Calculated properties

## orthorhombic N2O (Pnma, orthorhombic), under 4 GPa
HSE06+D3 results
computed bandgap: 7.34 eV

## hexagonal KLiS (P6_3/mmc, hexagonal)
r2SCAN results
computed bandgap: 3.38 eV

## UFeH6 (C2/m)
r2SCAN results
computed bandgap: 0.38 eV

## Cd7SnTe8 (F-43m)
HSE06 results
computed bandgap: 0.22 eV

## SrPbGe2O6 (Fm-3m), +0.75% uniaxial strain along [111]
HSE06 results
computed bandgap: 1.20 eV

## tetragonal Y2ZnIn (P4/mmm, tetragonal)
HSE06 results
computed bandgap: 0.00 eV

## orthorhombic La9Ni5O19 (Fmm2, orthorhombic)
HSE06 results
computed bandgap: 2.28 eV

## monoclinic CaP7 (P2_1/c, monoclinic)
HSE06 results
computed bandgap: 1.62 eV

## trigonal Y2NiPt3In2 (P3m1, trigonal)
r2SCAN results
computed bandgap: 0.00 eV

## monoclinic Nb2Ni5Cu (Pm, monoclinic)
r2SCAN results
computed bandgap: 0.00 eV

## rhombohedral ordered CdSe0.5Te0.5 (R3m, rhombohedral)
GW (G₀W₀@HSE06) results
computed bandgap: 1.33 eV

## monoclinic Na5LiB6O12 (C2, monoclinic)
HSE06 results
computed bandgap: 8.39 eV

## Ga2Si2P3Br3, sheet
N12-SX results
computed bandgap: 2.97 eV

## orthorhombic CdZn2S2Se (C222, orthorhombic)
HISS results
computed bandgap: 2.40 eV

## orthorhombic K2ZnH4 (Pnma, orthorhombic)
HSE06 results
computed bandgap: 5.26 eV

## trigonal Ga6Se5S (P3m1, trigonal), under 3 GPa
HSE06+D3(BJ) results
computed bandgap: 1.48 eV